HSE06+D3 gives benzene chromium tricarbonyl (C9H6CrO3) (No. 11) a unit cell volume (38 atoms) of 424.1 Å³ and a volume per atom of 11.16 Å³.
OFR2 gives Nb2WZrN4 (No. 156) a volume of the conventional unit cell (8 atoms) of 85.89 Å³.
rev-vdW-DF2 gives TiZr2Se6 (No. 162) a unit cell volume of 215.2 Å³ and a number of formula units Z of 1.
r²SCAN+rVV10 gives Rb2ZnGeTe4 (I-42m) a volume of the unit cell of 534.6 Å³, a number of atoms in the cell of 16 and a volume per atom of 33.41 Å³.
r2SCAN predicts that Zn2Rh4Ba3 (No. 12) has a cell volume V (18 atoms) of 430.2 Å³ and a volume per atom of 23.90 Å³.
LDA gives PtMnLaGe2 (No. 119) a unit cell volume of 177.3 Å³ and a number of formula units Z of 2.
revTPSS predicts that PdMg (No. 123) has a unit cell volume of 31.20 Å³, a number of formula units Z of 1 and a volume per atom of 15.60 Å³.
r²SCAN+rVV10 predicts that InScS3 (No. 11) has a cell volume (Z = 2) of 220.1 Å³ and a volume per atom of 22.01 Å³.
PBE+D3(BJ) gives WMo3S5Se3 (Cm) a volume of the unit cell of 437.2 Å³ and a number of atoms in the cell of 24.
HSE06 gives CdInAlTe4 (I-4) a unit cell volume of 490.6 Å³ and a number of formula units Z of 2.
r²SCAN+D3(BJ)-ATM gives AlGa2PAs2 (No. 156) a cell volume V of 130.3 Å³, a number of atoms in the cell of 6 and a volume per atom of 21.72 Å³.
MACE-MPA-0 (machine-learned potential) gives LiAgWO4 (I-4) a volume of the unit cell (Z = 2) of 240.5 Å³.
optB88-vdW predicts that Sc6S5 (No. 12) has a volume of the conventional unit cell of 408.7 Å³ and a number of formula units Z of 2.
rev-vdW-DF2 gives gold(I) sulfide (Au2S) (No. 224) a unit-cell volume (6 atoms) of 148.1 Å³.
r2SCAN predicts that Al4Si (I4/m) has a conventional cell volume (Z = 2) of 154.1 Å³.
PBEsol gives BaAu3TlIn2 (Pm) a unit-cell volume (Z = 2) of 337.6 Å³ and a volume per atom of 24.12 Å³.
LDA predicts that sodium gadolinium sulfide (NaGdS2) (No. 166) has a unit cell volume (hexagonal axes) of 260.2 Å³ and a number of atoms in the cell of 12.
r²SCAN+rVV10 predicts that C10H12Br10S8 (No. 2) has a volume of the unit cell (Z = 1) of 717.2 Å³.
r²SCAN+rVV10 predicts that IrYLaI (No. 164) has a volume of the unit cell of 237.2 Å³ and a number of formula units Z of 2.
SCAN+rVV10 predicts that CdSr2B2O6 (No. 12) has a volume of the unit cell (Z = 2) of 269.5 Å³.
r²SCAN+rVV10 gives Bi4O5S (No. 2) a volume of the conventional unit cell (20 atoms) of 348.6 Å³ and a volume per atom of 17.43 Å³.
r²SCAN+rVV10 gives Ti6Al4Na2RbN13 (No. 164) a unit cell volume of 284.4 Å³ and a number of formula units Z of 1.
r2SCAN gives Pd4RbS2 (No. 65) a conventional cell volume of 277.2 Å³ and a number of formula units Z of 2.
HISS predicts that Pd2LaSbAs (No. 63) has a cell volume (Z = 4) of 419.3 Å³.